First-principles data

* Ga7BN8 [Cm]: DFT (r2SCAN) thermal expansion coefficient along the a axis at 300 K 3.3 10⁻⁶/K, linear thermal expansion coefficient αb at 300 K 5.6 10⁻⁶/K, axial thermal expansivity αc at 300 K 4.0 10⁻⁶/K
* alpha-moly disilicide [I4/mmm]: DFT (r2SCAN) thermal expansion coefficient along the a axis at 300 K 6.5 10⁻⁶/K, linear thermal expansion coefficient αb at 300 K 6.5 10⁻⁶/K, axial thermal expansivity αc at 300 K 7.1 10⁻⁶/K; vs lab value: linear thermal expansion coefficient = 8.25 10⁻⁶/K (tetragonal, in the basal plane, 293 to 1343 K), linear thermal expansion coefficient = 9.4 10⁻⁶/K (along c)
* GaAlSb2 [P-4m2]: r2SCAN+rVV10 thermal expansion coefficient along the a axis at 300 K 5.3 10⁻⁶/K, linear thermal expansion coefficient αb at 300 K 5.3 10⁻⁶/K, axial thermal expansivity αc at 300 K 5.5 10⁻⁶/K
* Cu2In2O5 [Pna2_1]: DFT (r2SCAN) thermal expansion coefficient along the a axis at 300 K 4.9 10⁻⁶/K, linear thermal expansion coefficient αb at 300 K 6.0 10⁻⁶/K, axial thermal expansivity αc at 300 K 6.6 10⁻⁶/K